Simulation summary

Al3GaP2As2 (space group Cmm2) | DFT-HSE06 | volume of the unit cell: 345.9 Å³ | number of formula units Z: 2
CuPt3Zr5 (space group P6_3/mcm) | DFT-r2SCAN | unit cell volume (18 atoms): 340.2 Å³
Sn4HgS5 (space group R-3m) | SCAN+rVV10 | conventional cell volume (hexagonal axes): 705.4 Å³ | number of atoms in the cell: 30 | volume per atom: 23.51 Å³
HfLaBa2O6 (space group C2/m) | MACE-MPA-0 (machine-learned potential) | unit cell volume: 341.5 Å³ | number of formula units Z: 2
Hf2SnS6 (space group P-31m) | HSE06+D3 | cell volume V (9 atoms): 208.8 Å³ | volume per atom: 23.20 Å³
Co8Fe (space group P-31m) | DFT-r2SCAN | unit cell volume: 98.37 Å³ | number of atoms in the cell: 9
Hg5Cd41Te (space group P3) | r²SCAN+rVV10 | unit cell volume: 1050 Å³ | number of formula units Z: 1
Ag3TlS2 (space group P-3m1) | DFT-HSE06 | cell volume: 169.8 Å³ | number of formula units Z: 1 | volume per atom: 28.30 Å³